Ta2CoRh (space group P4/mmm) by r2SCAN -> cell volume (4 atoms) 60.04 Å³, volume per atom 15.01 Å³
barium calcium germanide BaCa3Ge8 (space group R32, #155) by PET-MAD-S 1.6 (machine-learned potential) -> cell volume (hexagonal axes) 894.4 Å³, number of formula units Z 3
Ba2LuWO6 (space group C2/m) by AM05 -> cell volume 286.6 Å³, number of formula units Z 2
intermetallic Ti3Ni2Pt2Bi4 (space group C2, #5) by r2SCAN -> cell volume (Z = 2) 467.6 Å³
EuLa2Ga3 (space group P4/mmm) by HSE06 -> cell volume 163.3 Å³, number of formula units Z 1
Ni8AgAu3 (space group P-6m2) by PET-OMat-S (machine-learned potential) -> cell volume 161.1 Å³, number of formula units Z 1, volume per atom 13.42 Å³
NaBaAlH6 (space group F-43m) by r2SCAN -> cell volume 454.5 Å³, number of atoms in the cell 36
ruthenium boride Ru5B2 (space group P6_3/mmc, #194) by r2SCAN -> cell volume (14 atoms) 162.3 Å³
Li3SmDy2S6 (space group C2/m) by r2SCAN -> cell volume 497.5 Å³, number of formula units Z 2
α-Mg3Bi2 (space group P-3m1, #164) by LDA -> cell volume 136.3 Å³, number of atoms in the cell 5
Cu2IrZn (space group P4/mmm) by r2SCAN -> cell volume 50.42 Å³, number of formula units Z 1, volume per atom 12.61 Å³
intermetallic Ti2Pd2InBi (space group I-42d, #122) by SevenNet-0+D3(BJ) (machine-learned potential) -> cell volume (24 atoms) 481.3 Å³, volume per atom 20.05 Å³
intermetallic FeSn4 (space group P4/mcc, #124) by PBEsol -> cell volume 219.8 Å³, number of atoms in the cell 10
ZrPtSi (space group Pnma) by r2SCAN -> cell volume 196.3 Å³, number of atoms in the cell 12
ThIBr (space group P3m1, #156) by r2SCAN+rVV10 -> cell volume 97.74 Å³, number of formula units Z 1
vanadium nitride V2N3 (space group P-3m1, #164) by PET-OMat-S (machine-learned potential) -> cell volume (5 atoms) 42.74 Å³, volume per atom 8.548 Å³